DFT results

[r²SCAN] CrFe2Pd8 in C2/m: states at the Fermi level = 0.54 per eV per atom
[PBEsol on HSE06 bands] delafossite copper indium oxide in R-3m, conduction-band electrons: highest phonon energy = 87 meV
[r²SCAN] Ag2NbV2S6 in P-1: electron mass (at 20° from [110]) = 1.9 m_e, electron mass (at 25° from [1−10]) = 2.3 m_e, electron mass (at 12° from [1−1−1]) = 4.2 m_e
[r²SCAN] Na3Nd2PaTe6 in C2/m, Na 1s, reference: sodium, in space group 229: binding energy from the Fermi level = 1072.99 eV, binding energy shift = 1.19 eV, initial state part of the shift = -0.09 eV, screening part of the shift = 1.28 eV
[r²SCAN] SrAgTeF in P4/nmm, (100) facet, SrAgTeF termination above SrAgTeF, from the bulk band edges: surface ionization energy = 4.07 eV
[B1WC] Cs2Ca2PAs in P4mm, in the Cs2Sr2PAs lattice: calculated smallest direct gap = 2.240 eV
[r2SCAN+rVV10] CaZnSiO4·H2O in Cc: calculated band gap = 4.33 eV
[SevenNet-0 (machine-learned potential)] LaRh2AsP in I4mm (remark: doubtful: it relaxed to a cell whose proportions differ from the given one's by over 8%): shear modulus (Hill average) = 19.95 GPa, Young's modulus (Hill average) = 56.32 GPa, elastic constant C11 = 165.4 GPa, elastic constant C12 = 93.71 GPa, elastic constant C13 = 92.87 GPa, elastic constant C33 = 103.4 GPa
[r2SCAN+U] La2NiGaO6 in P2_1/c: mean Bader basin volume (La) = 17.2 Å³, mean Bader basin volume (Ni) = 7.4 Å³, mean Bader basin volume (Ga) = 6.7 Å³, mean Bader basin volume (O) = 11.4 Å³
[RPA+ on HSE06's orbitals] molybdenum disulfide, migration of the palladium interstitial, bulk 2H, q = 0 (remark: The program warned of gap_may_close; this method missed its lab check): migration barrier (within the (0 0 1) plane) = 0.58 eV
[PBEsol] LiTlGeF6 in P312: lowest optical phonon at the zone centre (negative if imaginary) = 49.64 cm⁻¹
[PBEsol] InB2P2Sb in P3m1: lowest optical phonon at the zone centre (negative if imaginary) = 58.86 cm⁻¹